First-principles data

MS0 run on Hf3VSi2 [Cmmm] finished: unit cell volume = 203.4 Å³, number of formula units Z = 2
r²SCAN+rVV10 run on Be₂MgCl₆ [C2] finished: unit cell volume (18 atoms) = 399.4 Å³, volume per atom = 22.19 Å³
MACE-MPA-0 (machine-learned potential) run on MnTl₂Cl₅Br [I4mm] finished: unit cell volume = 506.9 Å³, number of formula units Z = 2, volume per atom = 28.16 Å³
HSE run on TiGa₂O₅ [Cmcm] finished: unit cell volume = 353.9 Å³, number of atoms in the cell = 32, volume per atom = 11.06 Å³
PET-OMat-S (machine-learned potential) run on ordered In₀.₁₂₅Al₀.₈₇₅ [P4/mmm] finished: unit cell volume (8 atoms) = 143.3 Å³, volume per atom = 17.91 Å³
PET-MAD-S 1.6 (machine-learned potential) run on hafnium mononitride [P6₃/mmc] finished: unit cell volume = 45.99 Å³, number of atoms in the cell = 4
SevenNet-0 (machine-learned potential) run on Al₃Ti₄ [Cmmm] finished: unit cell volume (Z = 2) = 233.3 Å³, volume per atom = 16.66 Å³
r²SCAN run on Ta3W12MoN24 [P63/mcm] finished: unit cell volume = 892.0 Å³, number of atoms in the cell = 80, volume per atom = 11.15 Å³
SevenNet-0 (machine-learned potential) run on Ni3In2Bi2 [C2/m] finished: unit cell volume = 274.2 Å³, number of formula units Z = 2, volume per atom = 19.59 Å³
revTPSS run on palladium finished: unit cell volume (4 atoms) = 58.32 Å³
PET-OMat-S (machine-learned potential) run on Ac₂S₂Te [P-3m1] finished: unit cell volume (Z = 1) = 167.9 Å³
GGA-PBEsol run on Sn₂FeZr₆ [P-62m] finished: unit cell volume = 186.4 Å³, number of atoms in the cell = 9